Simulation summary

Crystal  Space group  Method  Volume of the unit cell (Z = 2) [Å³]
orthorhombic Ag2PdSe2  Immm  GGA-PBEsol  187.1